First-principles data

Compound & Symmetry & Theory & Result \\
\hline
RuIrP & F-43m & DFT (r2SCAN) & energy above the ground-state hull 50 meV atom⁻¹; atomisation energy per atom 6.04 eV per atom; density of states at the Fermi energy 0.81 per eV per atom; Sommerfeld parameter γ from the bare DOS at EF 5.73 mJ/(mol K²); volumetric mass density 12.75 g cm⁻³; energy of formation including the spin-orbit interaction -0.424 eV per atom \\
La6Mg5Sn & Cmmm & DFT (r2SCAN) & energy above the ground-state hull 27 meV atom⁻¹; atomisation energy per atom 3.21 eV per atom; density of states at the Fermi energy 1.01 per eV per atom; Sommerfeld parameter γ from the bare DOS at EF 28.7 mJ/(mol K²); volumetric mass density 4.74 g cm⁻³; energy of formation including the spin-orbit interaction -0.261 eV per atom \\
Sc3Ni4Zn2 & C2/m & DFT (r2SCAN) & energy above the ground-state hull 72 meV atom⁻¹; atomisation energy per atom 4.15 eV per atom; density of states at the Fermi energy 0.59 per eV per atom; Sommerfeld parameter γ from the bare DOS at EF 12.60 mJ/(mol K²); volumetric mass density 6.05 g cm⁻³ \\
La8NiIr5 & I-4 & DFT (r2SCAN) & energy above the ground-state hull 12 meV atom⁻¹; atomisation energy per atom 5.81 eV per atom; density of states at the Fermi energy 0.52 per eV per atom; Sommerfeld parameter γ from the bare DOS at EF 17.4 mJ/(mol K²); volumetric mass density 9.76 g cm⁻³; energy of formation including the spin-orbit interaction -0.648 eV per atom \\
CuAuZn & I4mm & DFT (r2SCAN) & energy above the ground-state hull 21 meV atom⁻¹; atomisation energy per atom 3.07 eV per atom; density of states at the Fermi energy 0.26 per eV per atom; Sommerfeld parameter γ from the bare DOS at EF 1.86 mJ/(mol K²); volumetric mass density 12.72 g cm⁻³; energy of formation including the spin-orbit interaction -0.147 eV per atom \\
La4PtSn & P21/m & DFT (r2SCAN) & energy above the ground-state hull 71 meV atom⁻¹; atomisation energy per atom 4.88 eV per atom; density of states at the Fermi energy 0.91 per eV per atom; Sommerfeld parameter γ from the bare DOS at EF 12.84 mJ/(mol K²); volumetric mass density 7.22 g cm⁻³; energy of formation including the spin-orbit interaction -0.769 eV per atom \\
Sc3Zr2In3 & Immm & DFT (r2SCAN) & energy above the ground-state hull 21 meV atom⁻¹; atomisation energy per atom 4.26 eV per atom; density of states at the Fermi energy 0.65 per eV per atom; Sommerfeld parameter γ from the bare DOS at EF 12.16 mJ/(mol K²); volumetric mass density 6.09 g cm⁻³ \\
AgSn2Sb & R-3m & r2SCAN+rVV10 & energy above the ground-state hull 116 meV atom⁻¹; atomisation energy per atom 3.12 eV per atom; density of states at the Fermi energy 0.39 per eV per atom; Sommerfeld parameter γ from the bare DOS at EF 3.64 mJ/(mol K²); volumetric mass density 7.54 g cm⁻³; energy of formation including the spin-orbit interaction 0.111 eV per atom \\
Na3ReBr8 & C222 & r2SCAN+rVV10 & energy above the ground-state hull 80 meV atom⁻¹; atomisation energy per atom 2.94 eV per atom; density of states at the Fermi energy 0.37 per eV per atom; Sommerfeld parameter γ from the bare DOS at EF 10.3 mJ/(mol K²); volumetric mass density 4.18 g cm⁻³; energy of formation including the spin-orbit interaction -0.994 eV per atom \\
CuSnAs2 & Pmn21 & DFT (r2SCAN) & energy above the ground-state hull 74 meV atom⁻¹; atomisation energy per atom 3.23 eV per atom; density of states at the Fermi energy 0.44 per eV per atom; Sommerfeld parameter γ from the bare DOS at EF 4.16 mJ/(mol K²); volumetric mass density 5.81 g cm⁻³; energy of formation including the spin-orbit interaction -0.002 eV per atom \\
Y2Ru2Ir3B4 & Fmmm & DFT (r2SCAN) & energy above the ground-state hull 0.0 meV atom⁻¹; atomisation energy per atom 6.85 eV per atom; density of states at the Fermi energy 0.53 per eV per atom; Sommerfeld parameter γ from the bare DOS at EF 13.9 mJ/(mol K²); volumetric mass density 11 g cm⁻³; energy of formation including the spin-orbit interaction -0.753 eV per atom \\
ZrRhPdGa & I-4m2 & DFT (r2SCAN) & energy above the ground-state hull 40 meV atom⁻¹; atomisation energy per atom 5.35 eV per atom; density of states at the Fermi energy 0.15 per eV per atom; Sommerfeld parameter γ from the bare DOS at EF 1.36 mJ/(mol K²); volumetric mass density 9.69 g cm⁻³ \\